DFT results

Mg2KPTe (C2/m, #12) / r2SCAN meta-GGA / unit cell volume 568.8 Å³ / number of atoms in the cell 20
rock-salt TiN (Fm-3m) / PET-OMat (a learned potential that was trained on PBE), at its own relaxed structure and not DFT's / unit cell volume (Z = 4) 77.04 Å³
W3Ti2Si2C7 (R3m) / DFT (PBEsol) / unit cell volume (hexagonal axes, Z = 3) 506.8 Å³ / volume per atom 12.07 Å³
Rh2MoTi3 (P4/mmm, #123) / r2SCAN meta-GGA / unit cell volume (Z = 1) 90.18 Å³ / volume per atom 15.03 Å³
PdAuNiIn (Pmmm) / PET-OMat-S (machine-learned potential) / unit cell volume (Z = 1) 64.09 Å³ / volume per atom 16.02 Å³
Mn16Ge9 (I4/mmm, #139) / r2SCAN meta-GGA / unit cell volume 869.0 Å³ / number of atoms in the cell 50
CoKCs2H6 (Fm-3m, #225) / r2SCAN+rVV10 / unit cell volume (Z = 4) 630.8 Å³
Cu2ScYGe2 (P-3m1, #164) / r2SCAN meta-GGA / unit cell volume (Z = 1) 106.2 Å³
HfZrTi2O8 (Cm) / DFT (PBEsol) / unit cell volume 316.1 Å³ / number of atoms in the cell 24
ZrHfSiN3 (P3m1, #156) / r2SCAN meta-GGA / unit cell volume 62.71 Å³ / number of formula units Z 1 / volume per atom 10.45 Å³
Fr3HF2 (P-3m1, #164) / DFT (PBEsol) / unit cell volume 176.7 Å³ / number of atoms in the cell 6
CsBC (P6_3/mmc, #194) / DFT (PBEsol) / unit cell volume 87.43 Å³ / number of formula units Z 2 / volume per atom 14.57 Å³
cubic perovskite calcium titanate / DFT (PBEsol) / unit cell volume (Z = 1) 57.01 Å³
Sn2Ge5Si (P3m1) / DFT (PBEsol) / unit cell volume 202.2 Å³ / number of formula units Z 1 / volume per atom 25.28 Å³
V2CrFe9 (P4/mmm) / MACE-MPA-0 (machine-learned potential) / unit cell volume (12 atoms) 133.8 Å³ / volume per atom 11.15 Å³
PbMgP2O8 (C2/m, #12) / DFT (PBEsol) / unit cell volume (24 atoms) 288.5 Å³
Cu2HgGeSeTe3 (Cm) / DFT (PBEsol) / unit cell volume 426.7 Å³ / number of atoms in the cell 16
CuNa2KO2 (I4mm, #107) / DFT (PBEsol) / unit cell volume (12 atoms) 202.1 Å³
Cu2NiFe2 (Immm, #71) / SevenNet-0 (machine-learned potential) / unit cell volume (10 atoms) 114.5 Å³
NbCuK2S4 (Fddd, #70) / r2SCAN meta-GGA / unit cell volume 1698 Å³ / number of formula units Z 8
InAg3P2O8 (C2/m, #12) / DFT (PBEsol) / unit cell volume (Z = 2) 354.6 Å³
ordered CsK0.5Rb0.5S3 (Cm, #8) / r2SCAN meta-GGA / unit cell volume (20 atoms) 638.4 Å³
KRbCo2F6 (Fm-3m) / DFT (PBE) / unit cell volume 564.2 Å³ / number of formula units Z 4
Ti5Co5RbF36 (P-1, #2) / r2SCAN+U / unit cell volume 925.4 Å³ / number of formula units Z 1